{"formula": "Li2PdSb", "sg": "F-43m", "xc": "PET-OMAD-S (machine-learned potential)", "lowest optical phonon at the zone centre (negative if imaginary) [cm⁻¹]": 135.4, "mean linear thermal expansion coefficient at 300 K [10⁻⁶/K]": 19.48, "mean Grüneisen parameter at 300 K": 1.732, "heat capacity at constant pressure at 300 K [J/(mol K)]": 92.52, "entropy at 298.15 K [J/(mol K)]": 122.76}